Computed values

According to r2SCAN+rVV10, amorphous Ti58Hf37Ge5 oxide (remark: a learned potential made the glass) has a phonon entropy at 300 K of 2.20 k_B per atom and a ZPE of 72.8 meV atom⁻¹.

At the DFT-r2SCAN level, La2Pt2Al (C2/c) shows a convex hull distance ΔE_hull of 55 meV atom⁻¹, an energy of cohesion of 5.69 eV/atom, a density of states at the Fermi energy of 0.63 per eV per atom, a γ_bare of 7.45 mJ/(mol K²), a density of 10.01 g cm⁻³ and a formation energy with SOC of -1.112 eV/atom.

According to r2SCAN+rVV10, CaBiSe2F (P4/nmm) has a vibrational entropy at 50 K of 27.5 J/(mol K), a vibrational entropy at 100 K of 73.5 J/(mol K), a vibrational entropy at 200 K of 143.0 J/(mol K), a vibrational entropy at 298 K of 189.0 J/(mol K), a vibrational entropy at 600 K of 274.0 J/(mol K) and a vibrational entropy at 1000 K of 337.0 J/(mol K).

At the PET-OMat, harmonic, at constant volume, on a structure that the potential relaxed and DFT didn't level, BaCo4Pt2 (P-3) shows a constant-volume heat capacity CV at 298 K (MLIP, harmonic approximation) of 165.9 J/(mol K).